[r²SCAN] Co4 Mg1 Zr1 (space group F-43m): nearest neighbours (Co–Co) = 2.42 Å, nearest neighbours (Mg–Co) = 2.85 Å, nearest neighbours (Zr–Co) = 2.85 Å
[r2SCAN+U] Ba2 F10 Fe3 (space group P2_1/c): nearest neighbours (Fe–F) = 1.97 Å, nearest neighbours (Ba–F) = 2.62 Å